DFT results

V$_8$BaO$_{21}$ (P$\bar{1}$, No. 2), Ni at the vanadium position (Ni$_{V}$), on the 2i (0.46, 0.18, 0.08) site / r²SCAN with HSE06 band edges (remark: further charges may be stable) / zero-phonon line energy E$_{ZPL}$ for capture of an electron by the defect with charge +2: 1.27 eV / lattice reorganization energy λ (e⁻ capture, initial q = +2): 1.21 eV / mean energy of the phonons coupled to electron capture by a center of charge +2: 53 meV / classical barrier for nonradiative electron capture in the +2 charge state: 0.00 eV
aragonite CaCO$_3$ (Pnma, No. 62), F at the O position (F$_{O}$), multiplicity 4, Wyckoff letter c, fractional position 0.1, 0.25, 0.58 / r²SCAN with HSE06 band edges (remark: further charges may be stable) / zero-phonon line energy E$_{ZPL}$ for capture of an electron by the defect with charge 0: 3.36 eV / lattice reorganization energy λ (e⁻ capture, initial q = 0): 2.95 eV / mean energy of the phonons coupled to electron capture by a center of charge 0: 77 meV / HR factor S, lower limit (e⁻ capture, charge state 0): 38.4 / classical barrier for nonradiative electron capture in the 0 charge state: 0.01 eV
TiPbO$_3$ (C2/c, No. 15), Cl at the O position (Cl$_{O}$), Wyckoff position 8f (0.14, 0.22, 0.85) / r²SCAN with HSE06 band edges / ZPL energy for hole capture by the 0 charge state: 3.10 eV / reorganisation energy λ for hole capture by a centre of charge 0: 0.84 eV / average vibrational quantum for hole capture by a center of charge 0: 65 meV / lower limit on the Huang–Rhys factor for hole capture by a center of charge 0: 12.8 / classical barrier height E$_b$ for nonradiative h⁺ capture at q = 0: 1.53 eV / PL peak position for radiative hole capture by the 0 charge state: 2.26 eV
Ba$_2$BN$_2$F (Pnma, No. 62), K at the Ba position (K$_{Ba}$), multiplicity 4, Wyckoff letter c, fractional position 0.18, 0.25, 0.51 / r²SCAN with HSE06 band edges (remark: further charges may be stable) / zero-phonon line energy E$_{ZPL}$ for capture of an electron by the defect with charge 0: 2.94 eV / lattice reorganization energy λ (e⁻ capture, initial q = 0): 0.63 eV / mean energy of the phonons coupled to electron capture by a center of charge 0: 46 meV / HR factor S, lower limit (e⁻ capture, charge state 0): 13.6 / classical barrier for nonradiative electron capture in the 0 charge state: 2.14 eV / vertical emission energy for radiative electron capture by the 0 state: 2.32 eV
ordered Cd$_{0.5}$Zn$_{0.5}$Te (Cm, No. 8), F at the Te position (F$_{Te}$), 2a site at (0.05, 0, 0.7) / r²SCAN+rVV10 with HSE06 band edges / zero-phonon line energy E$_{ZPL}$ for capture of an electron by the defect with charge 0: 1.18 eV / lattice reorganization energy λ (e⁻ capture, initial q = 0): 0.98 eV / mean energy of the phonons coupled to electron capture by a center of charge 0: 13 meV / HR factor S, lower limit (e⁻ capture, charge state 0): 73.5 / classical barrier for nonradiative electron capture in the 0 charge state: 0.01 eV
Al$_2$Mg$_3$Si$_3$O$_{12}$ (Ia$\bar{3}$d, No. 230), Sc at the Mg position (Sc$_{Mg}$) / r²SCAN with HSE06 band edges / ZPL energy for hole capture by the 0 charge state: 5.94 eV / reorganisation energy λ for hole capture by a centre of charge 0: 1.15 eV / average vibrational quantum for hole capture by a center of charge 0: 82 meV / lower limit on the Huang–Rhys factor for hole capture by a center of charge 0: 14.0 / PL peak position for radiative hole capture by the 0 charge state: 4.78 eV
ferroelectric orthorhombic HfO$_2$, C at the Hf position (C$_{Hf}$) / HSE06 (remark: further charges may be stable) / ZPL energy for hole capture by the -3 charge state: 4.99 eV / reorganisation energy λ for hole capture by a centre of charge -3: 1.56 eV / average vibrational quantum for hole capture by a center of charge -3: 89 meV / classical barrier height E$_b$ for nonradiative h⁺ capture at q = -3: 1.89 eV / PL peak position for radiative hole capture by the -3 charge state: 3.43 eV / emission linewidth at 300 K for hole capture by the -3 charge state: 0.91 eV
ordered Mg$_{0.4}$Cd$_{0.6}$Se (I$\bar{4}$m2, No. 119), missing Mg atom (v$_{Mg}$) / r²SCAN+rVV10 with HSE06 band edges / zero-phonon line energy E$_{ZPL}$ for capture of an electron by the defect with charge -1: 1.01 eV / lattice reorganization energy λ (e⁻ capture, initial q = -1): 0.55 eV / mean energy of the phonons coupled to electron capture by a center of charge -1: 20 meV / HR factor S, lower limit (e⁻ capture, charge state -1): 27.9 / classical barrier for nonradiative electron capture in the -1 charge state: 0.10 eV / vertical emission energy for radiative electron capture by the -1 state: 0.46 eV
Zr$_3$La$_4$O$_{12}$ (P1, No. 1), missing La atom (v$_{La}$), 1a site at (0.1, 0.27, 0.57) / r²SCAN with HSE06 band edges (remark: further charges may be stable) / zero-phonon line energy E$_{ZPL}$ for capture of an electron by the defect with charge -1: 3.13 eV / lattice reorganization energy λ (e⁻ capture, initial q = -1): 3.11 eV
GaAl4Sb5 (Imm2), Sb on Ga's site / r²SCAN+rVV10 with HSE06 band edges / ZPL energy for hole capture by the 0 charge state: 0.84 eV / reorganisation energy λ for hole capture by a centre of charge 0: 0.07 eV / PL peak position for radiative hole capture by the 0 charge state: 0.77 eV / emission linewidth at 300 K for hole capture by the 0 charge state: 0.14 eV
VRuAs (F-43m), N on As's site / r²SCAN with HSE06 band edges (remark: further charges may be stable) / zero-phonon line energy E$_{ZPL}$ for capture of an electron by the defect with charge +2: 0.86 eV / lattice reorganization energy λ (e⁻ capture, initial q = +2): 0.13 eV / mean energy of the phonons coupled to electron capture by a center of charge +2: 26 meV / HR factor S, lower limit (e⁻ capture, charge state +2): 5.1 / classical barrier for nonradiative electron capture in the +2 charge state: 0.97 eV / vertical emission energy for radiative electron capture by the +2 state: 0.72 eV
wurtzite ZnTe (P63mc), Zn on Te's site / r²SCAN+rVV10 with HSE06 band edges / ZPL energy for hole capture by the -1 charge state: 1.26 eV / reorganisation energy λ for hole capture by a centre of charge -1: 0.28 eV / average vibrational quantum for hole capture by a center of charge -1: 18 meV / classical barrier height E$_b$ for nonradiative h⁺ capture at q = -1: 0.84 eV / PL peak position for radiative hole capture by the -1 charge state: 0.97 eV / emission linewidth at 300 K for hole capture by the -1 charge state: 0.29 eV
chromatite (CrCaO$_4$), H interstitial (H$_{i}$) / r²SCAN with HSE06 band edges / ZPL energy for hole capture by the 0 charge state: 2.48 eV / average vibrational quantum for hole capture by a center of charge 0: 89 meV / PL peak position for radiative hole capture by the 0 charge state: 1.74 eV / emission linewidth at 300 K for hole capture by the 0 charge state: 0.62 eV
YSrF$_5$ (C2/c, No. 15), Y-on-Sr antisite (Y$_{Sr}$) / r²SCAN with HSE06 band edges / ZPL energy for hole capture by the 0 charge state: 8.24 eV / reorganisation energy λ for hole capture by a centre of charge 0: 2.20 eV / average vibrational quantum for hole capture by a center of charge 0: 35 meV / lower limit on the Huang–Rhys factor for hole capture by a center of charge 0: 63.4 / classical barrier height E$_b$ for nonradiative h⁺ capture at q = 0: 4.14 eV / PL peak position for radiative hole capture by the 0 charge state: 6.04 eV
TaHoO$_4$ (C2/c, No. 15), Ta-on-Ho antisite (Ta$_{Ho}$) / r²SCAN with HSE06 band edges (remark: further charges may be stable) / ZPL energy for hole capture by the +1 charge state: 3.97 eV / reorganisation energy λ for hole capture by a centre of charge +1: 0.91 eV / average vibrational quantum for hole capture by a center of charge +1: 73 meV / lower limit on the Huang–Rhys factor for hole capture by a center of charge +1: 12.4 / classical barrier height E$_b$ for nonradiative h⁺ capture at q = +1: 2.56 eV / PL peak position for radiative hole capture by the +1 charge state: 3.06 eV
LiNbO3-type TaLiO$_3$, La at the Li position (La$_{Li}$) / r²SCAN with HSE06 band edges (remark: further charges may be stable) / ZPL energy for hole capture by the +1 charge state: 4.82 eV